{"compound": "Cs3H2F", "space_group": "P-3m1", "method": "PET-MAD-S 1.6 (machine-learned potential)", "lowest zone-center optical phonon frequency (negative if imaginary) [cm-1]": 37.70}
{"compound": "Ag5Te2Se", "space_group": "C2/c", "method": "r2SCAN+rVV10", "DOS(E_F) (with SOC) [per eV per atom]": 0.51}
{"compound": "CsPTeO5", "space_group": "P-1", "method": "HSE06", "calculated bandgap energy [eV]": 5.33}
{"compound": "HfV3C4", "space_group": "Pm-3m", "method": "HSE06", "K_0 [GPa]": 303}
{"compound": "Mg3MnTe4", "space_group": "Pmn21", "method": "r2SCAN+rVV10", "specific heat c_v at 298 K [J/g·K]": 0.295}
{"compound": "MgCdZnS3", "space_group": "P3m1", "system": "(0001) in-plane biaxial strain of -1.2%", "method": "r2SCAN", "calculated bandgap energy [eV]": 2.26}
{"compound": "Ba2TaVS6", "space_group": "C2/m", "method": "r2SCAN shifted to the HSE06 gap", "calculated absorption edge offset above E_g [eV]": 0.22, "threshold energy for direct absorption of 10 per micrometer [eV]": 1.79, "coefficient of direct absorption for 589 nm light [per μm]": 9.2, "limiting efficiency of a 0.5-micrometre-thick solar cell based on the direct absorption spectrum [%]": 26.9}
{"compound": "PtPd4Cu3", "space_group": "Pmma", "method": "HSE06", "average DOS within approximately ±0.4 eV of the Fermi level [states/eV per atom]": 0.455}
{"compound": "X2 phase yttrium monosilicate", "system": "point defect Bi_Si", "method": "the study of a defect (r2SCAN, against HSE06's band edges, with one trapped carrier's self-interaction removed)", "ΔE_f of the defect at midgap under optimal growth conditions for its formation [eV]": 2.69}
{"compound": "Ni4Si7P", "space_group": "P-43m", "method": "r2SCAN", "modulus of rigidity (G) [GPa]": 42, "tensile modulus [GPa]": 115}
{"compound": "Cs2LaCeS4", "space_group": "P2/m", "method": "HSE06", "calculated bandgap energy [eV]": 2.89}
{"compound": "SrRuSbO6", "space_group": "P312", "system": "at T = 300 K", "method": "r2SCAN", "median mean free path of heat carriers [nm]": 32, "median velocity of the phonons responsible for heat conduction [km/s]": 2.7, "median lifetime of heat-carrying phonons [ps]": 12}
{"compound": "La4GaSe3", "space_group": "Pm-3m", "method": "r2SCAN+rVV10", "principal EFG component V_zz at the Ga site [×10²¹ V/m²]": 0.00, "principal EFG component V_zz at the Se site [×10²¹ V/m²]": 3.32, "asymmetry parameter η of the Se EFG tensor": 0.00}
{"compound": "Mo3Al2GeSi3", "space_group": "C2", "method": "r2SCAN", "4d orbital population per Mo atom (occupied states)": 5.6, "E_F-referenced center of mass of the occupied Mo 4d partial DOS [eV]": -2.49, "3p orbital population per Al atom (occupied states)": 2.1, "E_F-referenced center of mass of the occupied Al 3p partial DOS [eV]": -4.30, "4s orbital population per Ge atom (occupied states)": 1.2, "E_F-referenced center of mass of the occupied Ge 4s partial DOS [eV]": -9.08}
{"compound": "K2UI5", "space_group": "Pnma", "method": "r2SCAN+U", "E_above_hull [meV/atom]": 0.0, "ρ [g/cm^3]": 4.78}
{"compound": "Sc6IrAl3", "space_group": "P21/m", "method": "r2SCAN", "formation energy per atom [eV per atom]": -0.53}
{"compound": "Mg2PtIrO8", "space_group": "Cmmm", "method": "r2SCAN", "DOS(E_F) (with SOC) [per eV per atom]": 0.41, "cohesive energy E_c including the spin-orbit interaction [eV per atom]": 4.50}
{"compound": "HfTa3P2", "space_group": "I4mm", "method": "r2SCAN", "(ρλ)_c [10⁻¹⁶ Ω m²]": 12.24}
{"compound": "Ta14NbRu", "space_group": "Cmmm", "method": "r2SCAN", "remark": "metallic, and in good metals electrons carry most of the heat", "ratio of bulk to shear moduli (K/G)": 3.17, "P-wave velocity V_P [km/s]": 4.30, "transverse wave speed c_T [km/s]": 2.03, "average speed of sound [km/s]": 2.28, "θ_D [K]": 261, "κ_L,min [W m-1 K-1]": 0.68}
{"compound": "WNi4", "space_group": "R-3m", "method": "EAM (force field)", "lowest zone-center optical phonon frequency (negative if imaginary) [cm-1]": 45.78}
{"compound": "BTe3O3F15", "space_group": "P6_3/m", "method": "evGW0@r2SCAN", "calculated min. direct gap [eV]": 9.680}
{"compound": "KLu3F10", "space_group": "P6_3mc", "method": "r2SCAN", "2p orbital population per F atom (occupied states)": 5.6, "mean energy of the filled fluorine 2p states measured from the valence band edge [eV]": -2.10}
{"compound": "SrCa5O6(010) slab", "space_group": "C2/m", "system": "film thickness 10.3 Å", "method": "r2SCAN", "surface formation energy [J m⁻²]": 1.73}
{"compound": "akimotoite (magnesium metasilicate)", "space_group": "R-3", "system": "shear strain of +2.25% between the [11-20] and [0001] directions", "method": "r2SCAN+D3(BJ)", "calculated bandgap energy [eV]": 7.21, "experiment": "unstrained MgSiO3 (enstatite, Pbca): band gap 8.8 eV (300 K, normal-incidence specular reflectance)"}
{"compound": "YAg3Zn8", "space_group": "P3m1", "method": "r2SCAN", "bare Drude plasma energy [eV]": 4.02, "lowest of the three principal unscreened plasma energies [eV]": 3.79, "lowest plasmon excitation energy [eV]": 11.83, "−Re(ε)/Im(ε) at a wavelength of 633 nm": 0.60, "solar absorptance at zero transmittance [%]": 32, "luminous transmittance T_lum for a 10 nm thin film [%]": 21}
{"compound": "Sr3PN", "space_group": "Cm", "method": "PBEsol", "reciprocal of the direction-averaged inverse hole effective mass [m_0]": 0.965, "Γ-point frequency of the computational cell's topmost phonon branch [cm-1]": 369.1}
{"compound": "BaNbBiO6", "space_group": "P312", "method": "HSE06", "lowest zone-center optical phonon frequency (negative if imaginary) [cm-1]": 54.09}
{"compound": "Zr6PdZn", "space_group": "Pm-3", "method": "r2SCAN", "remark": "the magnetic order is undecided", "net magnetization [μB/atom]": 0.09}
{"compound": "Ge4Te3S", "space_group": "P2/c", "system": "(001) surface, ending in Ge over Ge and Te3S, from the bulk band edges", "method": "r2SCAN+rVV10", "surface ionization potential [eV]": 4.33}
{"compound": "CdAs2 (cadmium diarsenide)", "space_group": "I4_122", "system": "(100) slab, against: TiO2", "method": "r2SCAN+rVV10", "surface ionization potential (semilocal DFT) [eV]": 5.35, "semilocal electron affinity χ = E_vac − E_C [eV]": 4.73}
{"compound": "BaAg2Zn", "space_group": "R-3m", "method": "r2SCAN", "principal EFG component V_zz at the Zn site [×10²¹ V/m²]": 6.88, "asymmetry parameter η of the Zn EFG tensor": 0.00, "modulus of the zinc nuclear quadrupole coupling e²Qq/h [MHz]": 20.3, "highest zero-field quadrupole resonance frequency of the Zn nuclei [MHz]": 6.08}
{"compound": "ScAu on diamond(111)", "method": "r2SCAN with HSE06 band edges", "remark": "this method failed its lab check", "E_c − E_F at the interface [eV]": 4.04, "E_F − E_v at the interface [eV]": 1.26}